Calculated properties

With PET-OMAD-S (machine-learned potential), we obtain for Ti2SiC (P63/mmc) an atomic volume of 13 Å3/atom. Calculations on Co$_4$EuLiP$_4$ (P4/mmm, tetragonal) with r2SCAN meta-GGA yield an imaginary dielectric function ε$_2$ (interband only) at 0.5 eV of 46, an imaginary dielectric function ε$_2$ (interband only) at 0.75 eV of 31, an imaginary dielectric function ε$_2$ (interband only) at 1 eV of 30, an imaginary dielectric function ε$_2$ (interband only) at 1.25 eV of 24, an imaginary dielectric function ε$_2$ (interband only) at 1.5 eV of 19 and an imaginary dielectric function ε$_2$ (interband only) at 2 eV of 15. With r2SCAN meta-GGA, we obtain for Ce$_2$PdSi$_3$ (P6/mmm, hexagonal) a Ce 5d PDOS per atom integrated over occupied states of 2.2, an occupied Ce 5d band centre relative to E$_F$ of -2.45 eV, a Ce 4f PDOS per atom integrated over occupied states of 1.1, an occupied Ce 4f band centre relative to E$_F$ of -0.32 eV, a Pd 4d PDOS per atom integrated over occupied states of 9.2 and an occupied Pd 4d band centre relative to E$_F$ of -3.91 eV. With DD-RSH-CAM, we obtain for C on O's site in scheelite-type BaMoO4 (I41/a) (remark: further charges may be stable) a (0/1-) CTL above the VBM of 5.13 eV, a (0/1-) CTL below the CBM of 2.32 eV, a (1-/2-) CTL above the VBM of 5.68 eV and a (1-/2-) CTL below the CBM of 1.77 eV.